DFT results

Task: estimate the r2SCAN+rVV10 result for Ag2MgSiTe4 (space group I-4, tetragonal).
Answer: directionally averaged hole effective mass (harmonic mean) 0.348 m0

Q: What does r²SCAN give for Cd2TeSO8 (space group P-4m2, tetragonal) (with the lattice vectors of Mg2TeSO8) (remark: doubtful)?
A: The directionally averaged hole effective mass (harmonic mean) is 3.158 m0.

Task: estimate the GLLB-SC result for cubic Hf3N4 (space group I-43d, cubic) (-2.4% axial strain in the [111] direction).
Answer: directionally averaged hole effective mass (harmonic mean) 0.618 m0

Task: estimate the rev-vdW-DF2 result for AuCl3 (space group P21/c, monoclinic) (pressure: 8 GPa).
Answer: directionally averaged hole effective mass (harmonic mean) 0.992 m0

Q: What does r²SCAN give for GaAl6BN8 (space group P3m1) (on the lattice of InAl6BN8)?
A: The directionally averaged hole effective mass (harmonic mean) is 0.729 m0.

Q: What does rev-vdW-DF2 give for Hg3GeO4 (space group P1, triclinic) (biaxially strained by +1.5% in the (100) plane) (remark: doubtful)?
A: The directionally averaged hole effective mass (harmonic mean) is 1.155 m0.

Task: estimate the r2SCAN+rVV10 result for Au2SrGeS2Se2 (space group C2, monoclinic).
Answer: directionally averaged hole effective mass (harmonic mean) 0.544 m0

Task: estimate the r²SCAN result for NaCuBrI (space group P3m1) (remark: doubtful).
Answer: directionally averaged hole effective mass (harmonic mean) 0.711 m0